{"compound": "rock-salt magnesium oxide (100)/wurtz-stannite copper zinc silicon sulfide (010) heterojunction", "method": "r2SCAN+rVV10 with HSE06 band edges", "band offset VBM(film) − VBM(substrate) [eV]": -0.72, "band offset CBM(film) − CBM(substrate) [eV]": 3.27}
{"compound": "In2Al3GaAs4Sb2", "space_group": "Cm", "method": "MACE-MPA-0 (machine-learned potential)", "Hill shear modulus [GPa]": 23.99, "Hill Young's modulus EH [GPa]": 62.62, "maximum zone-centre phonon frequency ω_max of the modelled cell [cm-1]": 332.2, "mixing energy relative to InGa2As2Sb and InAl2As2Sb in the Cm structure [meV per atom]": 0.707, "Poisson's ratio (Voigt–Reuss–Hill average)": 0.305, "Vickers hardness (empirical model) [GPa]": 3.622}
{"compound": "orthorhombic PuTe3", "space_group": "Cmcm, #63", "method": "HSE06 hybrid DFT", "calculated energy band gap [eV]": 0.00}
{"compound": "(100)-oriented orthorhombic Sn2MgSb2 surface", "space_group": "Cmc21, #36", "system": "4.7 Å film", "method": "DFT-LDA", "calculated minimum direct band gap [eV]": 0.317}